r²SCAN run on tetragonal LaMg4Sn2 (space group No. 136) finished: unit cell volume = 355.0 Å³, number of formula units Z = 2